Calculated properties

Q: What does r2SCAN give for Fe2NiP [I-4]?
A: The log-log slope of magnetic moment versus volume is 0.89 and the bulk modulus B is 182 GPa.

Q: What does r2SCAN give for orthorhombic Co2 Mg1 Y2 [Immm]?
A: The log-log slope of magnetic moment versus volume is 2.12 and the bulk modulus B is 62.7 GPa.

Task: estimate the r2SCAN result for tetragonal Ge1 Hf1 V1 [I4/mmm].
Answer: log-log slope of magnetic moment versus volume 4.78 and bulk modulus B 140 GPa

Q: What does r2SCAN give for Fe2Ir3 [R-3m]?
A: The log-log slope of magnetic moment versus volume is 0.80 and the bulk modulus B is 273 GPa.

Q: What does r2SCAN give for MnGaAl [P42/mmc]?
A: The log-log slope of magnetic moment versus volume is 1.46 and the bulk modulus B is 89.9 GPa.

Q: What does r2SCAN give for cubic Ga1 Ni1 Pd1 Rh1 [F-43m]?
A: The log-log slope of magnetic moment versus volume is 0.98 and the bulk modulus B is 201 GPa.

Q: What does r2SCAN give for hexagonal Ba1 Ca11 [P6/mmm]?
A: The log-log slope of magnetic moment versus volume is 0.61 and the bulk modulus B is 15.9 GPa.

Q: What does r2SCAN+U give for Ag2CuMnF8 [I-4m2]?
A: The log-log slope of magnetic moment versus volume is -0.20 and the bulk modulus B is 58.5 GPa.

Task: estimate the r2SCAN result for trigonal Mn8 Nb1 Ti3 [P3m1].
Answer: log-log slope of magnetic moment versus volume 1.87 and bulk modulus B 88.3 GPa

Q: What does r2SCAN give for monoclinic Ca2 Co1 Ga2 [C2/m]?
A: The log-log slope of magnetic moment versus volume is 0.74 and the bulk modulus B is 42.9 GPa.

Task: estimate the r2SCAN result for La5ScMg2 [I4/mmm].
Answer: log-log slope of magnetic moment versus volume 6.95 and bulk modulus B 31.5 GPa

Q: What does r2SCAN give for tetragonal Al1 Fe3 V2 [P4/mmm]?
A: The log-log slope of magnetic moment versus volume is 4.07 and the bulk modulus B is 177 GPa.

Q: What does r2SCAN give for tetragonal V2 Zn3 [I4/mmm]?
A: The log-log slope of magnetic moment versus volume is 1.86 and the bulk modulus B is 113 GPa.

Q: What does r2SCAN give for orthorhombic Co1 Dy1 Ga1 [Pnma] (remark: 4f moments left out)?
A: The log-log slope of magnetic moment versus volume is 1.57 and the bulk modulus B is 81.2 GPa.

Q: What does r2SCAN give for Sc8PtZn2 [C2/m]?
A: The log-log slope of magnetic moment versus volume is 1.84 and the bulk modulus B is 72.0 GPa.

Task: estimate the r2SCAN result for tetragonal Fe1 Ti5 Zn4 [P4/mmm].
Answer: log-log slope of magnetic moment versus volume 1.75 and bulk modulus B 119 GPa